Calculated properties

1. B3 MgSe: PET-MAD-S 1.6+D3(BJ) (machine-learned potential) conventional cell volume (Z = 4) 207.5 Å³, volume per atom 25.94 Å³
2. Pb3SiGe2C6 (space group P31m): PET-MAD-S 1.6+D3(BJ) (machine-learned potential) unit-cell volume 176.3 Å³, number of atoms in the cell 12
3. In2PtLi (space group Fm-3m): DFT-PBEsol volume of the unit cell 276.1 Å³, number of atoms in the cell 16
4. Bi3Sr3K4Se10 (space group C2/m): r2SCAN+rVV10 cell volume V 1214 Å³, number of atoms in the cell 40
5. Hg2PbSeTe2 (space group P3m1): SevenNet-0 (machine-learned potential) unit cell volume (Z = 1) 226.2 Å³
6. Ti2SnPbO6 (space group P4/mmm): DFT-PBEsol conventional cell volume (Z = 1) 119.7 Å³
7. PbRb2F2Cl2 (space group I4/mmm): DFT-HSE06 unit-cell volume (Z = 2) 399.8 Å³
8. AlZrHfN3 (space group P3m1): DFT (LDA) cell volume (Z = 1) 62.10 Å³, volume per atom 10.35 Å³
9. MgYPd4SnPb (space group C2/m): DFT-PBEsol volume of the unit cell 580.0 Å³, number of formula units Z 4
10. V2NbTiN4 (space group P3m1): BEEF-vdW unit-cell volume 89.36 Å³, number of formula units Z 1, volume per atom 11.17 Å³
11. ZnFrSbTe3 (space group Cmcm): r2SCAN+rVV10 volume of the conventional unit cell 864.5 Å³, number of formula units Z 4, volume per atom 36.02 Å³
12. InGa3Al2N6 (space group P3m1): BLYP volume of the unit cell 149.5 Å³, number of formula units Z 1, volume per atom 12.46 Å³
13. Zr5S2 (space group C2/c): DFT-r2SCAN unit cell volume 549.9 Å³, number of formula units Z 4
14. BaTl4SI4 (space group I4/m): DFT-r2SCAN cell volume (20 atoms) 832.8 Å³
15. Mg2TeO5 (space group C2/c): DFT-r2SCAN unit cell volume 354.6 Å³, number of atoms in the cell 32
16. GaAlInP3 (space group Cm): DFT-r2SCAN conventional cell volume 534.8 Å³, number of formula units Z 4